We ran r2SCAN with HSE06 band edges on a titanium self-interstitial (Ti_i) in HfO8Ti3 (P-1) (remark: further charges may be stable) and found that its emission width at 300 K (hole capture at charge +3) is 0.67 eV.
When substitutional chromium on the aluminum site (CrAl) in alpha-Al2O3 (R-3c) is calculated with HSE06 (remark: further charges may be stable), the emission width at 300 K (hole capture at charge -1) is 0.87 eV.